LaNiPN (P4/nmm); DFT-r2SCAN; maximum ρλ over the transport axes 31.0 ×10⁻¹⁶ Ω m²
La3Ni2In3 (P-62m); DFT-r2SCAN; In 5s orbital occupancy per atom 1.2; normalized first moment of the occupied In 5s projected density of states about E_F -5.37 eV; In 5p orbital occupancy per atom 2.0; normalized first moment of the occupied In 5p projected density of states about E_F -1.89 eV
RbCeHgSe₃ (Cmcm); r2SCAN+rVV10; energy above hull (E_hull) 0.0 meV/atom; cohesive energy 3.78 eV/atom; density 5.95 g/cc; formation energy with SOC -1.446 eV/atom
Mg7Pd2Ga2 (C2/m), (11-4) surface; DFT-r2SCAN; workfunction 3.91 eV
BaCaPt₈B₂ (P6/mmm); DFT-r2SCAN; reflectance at 450 nm 50 %; reflectance at 550 nm 54 %; reflectance at 633 nm 57 %; reflectance at 650 nm 57 %
Mo2RhS2Se4 (P3m1); PBEsol+DMFT; largest paramagnetic-state d-shell local moment at long times 0.118 Bohr magnetons; max. d-shell μ_inst 1.774 Bohr magnetons; QP mass enhancement 1.115
Tl₂Cu₂TeO₆ (C2/m); DFT-r2SCAN; net magnetization 0.00 μB/atom
SrYAg₁₀ (Pmmm); DFT-r2SCAN; real part of the relative permittivity at 633 nm -13; imaginary permittivity ε″ at 633 nm 7.0
YPt₁₀Bi (Pmmm); DFT-r2SCAN; mean Y Bader volume 14.9 Å3; mean Pt Bader volume 18.2 Å3; mean Bi Bader volume 21.4 Å3
Rb2Mn3S4 (Ibam); r2SCAN+rVV10; electron DOS effective mass 6.6 mₑ; effective density of states for electrons at T = 300 K 4.2e+20 cm⁻³; energy difference from the first conduction band to the next with the same spin 0.01 eV; effective mass (holes) 3.9 mₑ; density of states effective mass of holes 6.1 mₑ; valence-band effective DOS at 300 K 3.8e+20 cm⁻³
Sc₄RuIn (C2/c); DFT-r2SCAN; maximum ρλ over the transport axes 27.3 ×10⁻¹⁶ Ω m²; current spin polarisation P -5 %
anti-K2NiF4-type Ca₄As₂O, (101) surface, top layer Ca, then As, from the bulk band edges; DFT-r2SCAN; surface electron affinity χ 1.46 eV
La2Br4ICl (Amm2), at 1 GPa; DFT-r2SCAN (remark: without LO-TO splitting); highest-frequency Γ mode without LO–TO splitting 209 1/cm
BaInGa₂Ge (C2); DFT-HSE06; mean density of states in a window of roughly ±0.4 eV centred on E_F 0.280 states/eV per atom
amorphous Al2O3, Br on O's site, mean over sites; DFT-HSE06 (remark: this method missed its lab check; a learned potential made the glass; only 2 of 6 sites gave a value); ε_vert(0→+1) − E_VBM 1.86 eV; E_c − E_vert(0→+1) 3.54 eV
Sn₂OBrF (Cmme); DFT-r2SCAN; electron effective mass m_e* along the a direction 0.33 mₑ; electron m* (∥ c) 0.35 mₑ; m_e*[010] 0.36 mₑ